Calculated properties

amorphous Si69Y31 oxynitride with 20% N / r2SCAN+rVV10 (remark: a learned potential made the glass; this method failed its lab check; its conductivities tend to be low) / Allen–Feldman thermal conductivity κAF at T = 100 K: 0.404 W m-1 K-1 / Allen–Feldman thermal conductivity κAF at T = 150 K: 0.561 W m-1 K-1 / Allen–Feldman thermal conductivity κAF at T = 200 K: 0.672 W m-1 K-1 / Allen–Feldman thermal conductivity κAF at T = 250 K: 0.752 W m-1 K-1 / Allen–Feldman thermal conductivity κAF at T = 400 K: 0.894 W m-1 K-1 / Allen–Feldman thermal conductivity κAF at T = 500 K: 0.945 W m-1 K-1
GeTe glass (atomic ratio Ge:Te = 31:69) / r2SCAN+rVV10 (remark: a learned potential made the glass; this method failed its lab check; its conductivities tend to be low) / Allen–Feldman thermal conductivity κAF at T = 100 K: 0.119 W m-1 K-1 / Allen–Feldman thermal conductivity κAF at T = 150 K: 0.123 W m-1 K-1 / Allen–Feldman thermal conductivity κAF at T = 200 K: 0.125 W m-1 K-1 / Allen–Feldman thermal conductivity κAF at T = 250 K: 0.126 W m-1 K-1 / Allen–Feldman thermal conductivity κAF at T = 400 K: 0.127 W m-1 K-1 / Allen–Feldman thermal conductivity κAF at T = 500 K: 0.127 W m-1 K-1
BC glass (atomic ratio B:C = 35:65, mass density 2.583 g cm⁻³) / r2SCAN+rVV10 (remark: a learned potential made the glass; this method failed its lab check; its conductivities tend to be low) / Allen–Feldman thermal conductivity κAF at T = 600 K: 2.84 W m-1 K-1
Sn27.6Al2.4In2.4Zn2.4O65 glass / r2SCAN+rVV10 (remark: a learned potential made the glass; this method failed its lab check; its conductivities tend to be low) / Allen–Feldman thermal conductivity κAF at T = 100 K: 0.436 W m-1 K-1 / Allen–Feldman thermal conductivity κAF at T = 150 K: 0.586 W m-1 K-1 / Allen–Feldman thermal conductivity κAF at T = 200 K: 0.691 W m-1 K-1 / Allen–Feldman thermal conductivity κAF at T = 250 K: 0.765 W m-1 K-1 / Allen–Feldman thermal conductivity κAF at T = 400 K: 0.883 W m-1 K-1 / Allen–Feldman thermal conductivity κAF at T = 500 K: 0.919 W m-1 K-1